Computed values

MgRh2Sn (space group Fm-3m) / DFT-r2SCAN / elastic modulus c11: 215 GPa / elastic modulus c12: 141 GPa / elastic modulus c44: 97.5 GPa
CaRh2Sn2 (space group I4/mmm) / DFT-r2SCAN / imaginary dielectric function ε_2 (interband only) at 0.5 eV: 37 / imaginary dielectric function ε_2 (interband only) at 0.75 eV: 25 / imaginary dielectric function ε_2 (interband only) at 1 eV: 22 / imaginary dielectric function ε_2 (interband only) at 1.25 eV: 23 / imaginary dielectric function ε_2 (interband only) at 1.5 eV: 22 / imaginary dielectric function ε_2 (interband only) at 2 eV: 14
LaIrAl2 (space group Cmcm) / DFT-r2SCAN / density of states within about 0.2 eV of the Fermi energy: 0.665 states/eV per atom
Pt12Ga3Si (space group P4/mmm) / DFT-r2SCAN / E_f: -0.44 eV atom⁻¹
L21 UAu2In / DFT-r2SCAN / plasma frequency ω_p: 3.98 eV / root mean square (RMS) electron velocity on the Fermi surface: 4.82 ×10⁵ m/s / figure of merit ρ_0λ: 15.8 ×10⁻¹⁶ Ω m²
Sc2CuAl (space group P4/mmm) / DFT-PBEsol / single-crystal elastic constant C33: 116.9 GPa / single-crystal elastic constant C44: 73.45 GPa / Hill-averaged Poisson ratio: 0.271
CsKAsF6 (space group P3m1) / DFT-HSE06 (remark: without LO-TO splitting) / highest-frequency Γ mode without LO–TO splitting: 521 1/cm
PbPo (lead polonide) (space group Fm-3m), (110) slab, 11.6 Å thick film / DFT-PBEsol / E_vac − E_CBM: 4.39 eV
Mg2GeBi (space group R3m) / r²SCAN+rVV10 / imaginary dielectric function ε_2 (interband only) at 0.5 eV: 7.4 / imaginary dielectric function ε_2 (interband only) at 0.75 eV: 11 / imaginary dielectric function ε_2 (interband only) at 1 eV: 16 / imaginary dielectric function ε_2 (interband only) at 1.25 eV: 15 / imaginary dielectric function ε_2 (interband only) at 1.5 eV: 12 / imaginary dielectric function ε_2 (interband only) at 2 eV: 13
AuBi2Te (space group R-3m) / r²SCAN+rVV10 / N_5d(E_F) of Au in states/(eV·Au atom): 0.081 / N_6s(E_F) of Bi in states/(eV·Bi atom): 0.022 / N_6p(E_F) of Bi in states/(eV·Bi atom): 0.66 / N_5s(E_F) of Te in states/(eV·Te atom): 0.035 / N_5p(E_F) of Te in states/(eV·Te atom): 0.51
La3IrGa3Si2 (space group P-62m) / DFT-r2SCAN / principal component of the electric field gradient at the lanthanum site: -4.87 ×10²¹ V/m² / EFG asymmetry parameter η at the La site: 0.47 / La quadrupolar coupling constant C_Q (absolute value): 24.3 MHz / highest nuclear quadrupole resonance frequency of lanthanum: 5.08 MHz / principal component of the electric field gradient at the gallium site: -9.55 ×10²¹ V/m² / EFG asymmetry parameter η at the Ga site: 0.22
SrLaAgSeS2 (space group Cmcm), (010) slab, terminated by Sr over 2 S / r²SCAN+rVV10 / energy of occupied surface states above the valence band maximum: 0.54 eV / unoccupied surface-state position below the conduction band edge: 0.19 eV / direction-averaged surface stress (tensile positive): -0.5 N/m